V2TcC (space group R-3m), spin-orbit: if heavy; isotropic Eliashberg theory in r2SCAN; Tc (isotropic Migdal–Eliashberg): 4.7 K
orthorhombic GaNb6C4 (space group Cmcm, #63); isotropic Eliashberg theory in PBEsol; Tc (isotropic Migdal–Eliashberg): 1.4 K
tetragonal In2CdLi (space group P4/mmm, #123), spin-orbit: if heavy; isotropic Eliashberg theory in r2SCAN; Tc (isotropic Migdal–Eliashberg): 1.3 K